Simulation summary

α′-Ag3In
functional: DFT-LDA
DOS within ~0.2 eV of E_F: 0.283 states/eV per atom
avg. Fermi velocity v_F: 12.53 10⁵ m/s

BaBi2PdRh (space group P21/m)
functional: HSE03
DOS within ~0.2 eV of E_F: 0.525 states/eV per atom

Fe2Ti3Zn (space group P4/mmm)
functional: DFT-LDA
DOS within ~0.2 eV of E_F: 0.526 states/eV per atom

Cr6InSi (space group Pm-3)
functional: GGA-PBEsol
DOS within ~0.2 eV of E_F: 0.621 states/eV per atom
Voigt–Reuss–Hill shear modulus: 116.6 GPa
VRH Young's modulus: 296.1 GPa
stiffness matrix element C11: 395.0 GPa
stiffness matrix element C12: 124.2 GPa
stiffness matrix element C44: 105.5 GPa

La4ScSbSe2 (space group P2/m)
functional: DFT-LDA
DOS within ~0.2 eV of E_F: 1.100 states/eV per atom

AlCo2Si2 (space group P-3m1), +2.25% shear strain between [1-100] and [11-20]
functional: GGA-PBEsol
DOS within ~0.2 eV of E_F: 0.294 states/eV per atom
elastic strain energy: 2.215 meV atom⁻¹
τ_shear: 2.613 GPa

CdNZr2 (space group Cmcm), on the lattice of Zr2ZnN
functional: r²SCAN
DOS within ~0.2 eV of E_F: 0.427 states/eV per atom
Voigt–Reuss–Hill shear modulus: 104.8 GPa
VRH Young's modulus: 267.9 GPa
ν_H: 0.278
v_L (polycrystal): 6.440 km s⁻¹
S-wave velocity of the polycrystalline material: 3.572 km s⁻¹

N5Ta2Ti3 (space group P-6m2)
functional: GGA-PBEsol
DOS within ~0.2 eV of E_F: 0.629 states/eV per atom
spin polarization around the Fermi energy: -1.36 %
largest local spin magnetic moment μ_spin: 0.235 Bohr magnetons

GeSc2Te (space group P63/mmc)
functional: HSE
DOS within ~0.2 eV of E_F: 0.116 states/eV per atom

rock-salt tantalum(IV) carbide
functional: BLYP
DOS within ~0.2 eV of E_F: 0.335 states/eV per atom
avg. Fermi velocity v_F: 9.027 10⁵ m/s

PtSr2Zn (space group P21/m)
functional: DFT-LDA
DOS within ~0.2 eV of E_F: 0.510 states/eV per atom

Cd2SnPbGe2P2As2 (space group P1), -0.8% biaxial strain in the (100) plane
functional: rVV10
DOS within ~0.2 eV of E_F: 0.111 states/eV per atom

NbW2Pd3 (space group P4/mmm)
functional: WC
DOS within ~0.2 eV of E_F: 0.683 states/eV per atom

Al2IrMg4Pt (space group P-6m2), -1% biaxial strain in the (0001) plane
functional: r²SCAN+rVV10
DOS within ~0.2 eV of E_F: 0.384 states/eV per atom

MnCu4S5 (space group I-4)
functional: GGA-PBEsol
DOS within ~0.2 eV of E_F: 0.435 states/eV per atom
spin polarization around the Fermi energy: 41.68 %
largest local spin magnetic moment μ_spin: 1.563 Bohr magnetons

Hf2W7 (space group P-3m1), -3% biaxial strain in the (0001) plane
functional: GGA-PBEsol
DOS within ~0.2 eV of E_F: 0.544 states/eV per atom
elastic strain energy: 36.54 meV atom⁻¹
mean in-plane stress σ_∥ (positive = tensile): -11.75 GPa